DFT results

formula	symmetry	system	theory	E<sub>form</sub> [eV per atom]
Co<sub>7</sub>Mo<sub>3</sub>W<sub>2</sub>Ti	#160	-	PET-OMat-S (machine-learned potential)	-0.08
Zr2Ag4Zn3	Fmmm	-	r2SCAN	-0.20
ordered Na<sub>0.5</sub>Li<sub>0.5</sub>NbO<sub>2</sub>	#187	superlattice with 2/2 periodicity	PBEsol	-2.44
GaZn<sub>2</sub>Sr<sub>2</sub>	#12	-	r2SCAN	-0.33
FeSr<sub>2</sub>H<sub>6</sub>	#225	-	LDA	-0.70
Ga<sub>3</sub>Ti<sub>4</sub>	#191	-	r2SCAN	-0.48
Zr2Cu4Zn5	Fmmm	-	r2SCAN	-0.17
Mn3Rh	I4/mmm	-	r2SCAN	-0.32
BaMg4Zn	Pmma	-	r2SCAN	-0.10
AgCuSr<sub>2</sub>P<sub>2</sub>	#187	-	r2SCAN	-0.89
YMn2O6	P-31m	-	r²SCAN+U	-2.31
Zn<sub>4</sub>NiPt<sub>5</sub>	#123	-	PBEsol	-0.45
ordered Cd<sub>0.25</sub>Hg<sub>0.75</sub>Se<sub>0.75</sub>Te<sub>0.25</sub>	#160	-	r2SCAN	-0.35
Au<sub>3</sub>AgCa<sub>2</sub>	#8	-	r2SCAN	-0.66
Co<sub>4</sub>Mn<sub>3</sub>V	#139	-	r2SCAN	-0.22
C<sub>5</sub>H<sub>9</sub>Cl<sub>2</sub>N<sub>3</sub>	#14	-	r²SCAN+rVV10	-0.25